First-principles data

When cubic intermetallic CuRh₃Al₄ in Im3̄m, #229 is calculated with HISS, the cell volume V is 208.2 Å³ and the number of atoms in the cell is 16.

When hexagonal perovskite cesium magnesium chloride is calculated with PET-MAD-S 1.6 (machine-learned potential), the volume of the conventional unit cell (10 atoms) is 285.8 Å³.

We ran r²SCAN on orthorhombic intermetallic RuIr in Pmma, #51 and found that its unit cell volume is 55.66 Å³ and its number of formula units Z is 2.

We ran r²SCAN on monoclinic intermetallic Mo₃Al₈ in C2/m, #12 and found that its unit cell volume is 328.1 Å³ and its number of formula units Z is 2.

We ran GGA-PBEsol on cubic intermetallic ZrCu₂Zn in Fm3̄m, #225 and found that its unit cell volume is 229.6 Å³ and its number of formula units Z is 4.

When cubic double perovskite MoMnSr₂O₆ in Fm3̄m, #225 is calculated with r²SCAN, the cell volume V is 498.1 Å³ and the number of formula units Z is 4.

When D022 Ni₃Ta is calculated with PET-OMat-S (machine-learned potential), the cell volume is 98.50 Å³ and the number of formula units Z is 2.

When orthorhombic intermetallic Ba₃Sr₃Mg₂ in Immm, #71 is calculated with GGA-PBEsol, the cell volume is 745.9 Å³ and the number of atoms in the cell is 16.

We ran r2SCAN+D3(BJ)-ATM on Ac2Lu2Te3S3 in Cm and found that its volume of the conventional unit cell is 584.6 Å³ and its number of formula units Z is 2.

When rhombohedral intermetallic Hf₂Mn₃Ga in R3̄m, #166 is calculated with r²SCAN, the unit cell volume (hexagonal axes) is 292.0 Å³ and the number of formula units Z is 3.

When VCu3 in Pm-3m is calculated with SevenNet-l3i5 (machine-learned potential), the unit cell volume is 50.57 Å³, the number of formula units Z is 1 and the volume per atom is 12.64 Å³.

We ran r2SCAN+rVV10 on orthorhombic tantalum niobium silicide TaNbSi₄ in Amm2, #38 and found that its volume of the conventional unit cell is 178.4 Å³ and its number of formula units Z is 2.

When triclinic Sn(SCN)₂ (tin(II) thiocyanate) in P1̄, #2 is calculated with r2SCAN+rVV10, the volume of the unit cell (14 atoms) is 272.9 Å³.

When orthorhombic GaB₇N₈ in Imm2, #44 is calculated with rev-vdW-DF2, the volume of the conventional unit cell (32 atoms) is 312.6 Å³.

We ran GGA-PBE on orthorhombic intermetallic Ag₅CuSn₂ in Pmm2, #25 and found that its unit cell volume (Z = 1) is 150.7 Å³.

We ran LDA on BiSbSe2Te in R3m and found that its cell volume (hexagonal axes) is 424.3 Å³ and its number of atoms in the cell is 15.

When rhombohedral CaSnC₂O₆ in R3̄, #148 is calculated with r²SCAN, the volume of the conventional unit cell (hexagonal axes) is 394.8 Å³ and the number of atoms in the cell is 30.

We ran r2SCANh on ZrTi3In2N2 in P3m1 and found that its unit cell volume is 120.1 Å³ and its number of atoms in the cell is 8.

We ran LDA on monoclinic Ga₂CuAuTe₂Se₂ in C2, #5 and found that its unit-cell volume is 405.8 Å³ and its number of formula units Z is 2.

When orthorhombic AlGaBAs₃ in C222₁, #20 is calculated with GGA-PBE, the unit-cell volume is 478.7 Å³ and the number of atoms in the cell is 24.

We ran MACE-MPA-0+D3(BJ) (machine-learned potential) on tetragonal NbP (niobium phosphide) in I4₁md, #109 and found that its conventional cell volume is 120.5 Å³ and its number of atoms in the cell is 8.

We ran MACE-MPA-0+D3(BJ) (machine-learned potential) on NaLi5O6 in R32 and found that its volume of the unit cell (hexagonal axes) is 337.0 Å³, its number of atoms in the cell is 36 and its volume per atom is 9.362 Å³.

We ran PET-OMat-S (machine-learned potential) on cubic TiSr₂GeO₆ in Fm3̄m, #225 and found that its cell volume (40 atoms) is 473.2 Å³.

We ran r²SCAN on tetragonal Ni₂Mn₂GeSe in P4̄m2, #115 and found that its volume of the unit cell is 89.64 Å³, its number of formula units Z is 1 and its volume per atom is 14.94 Å³.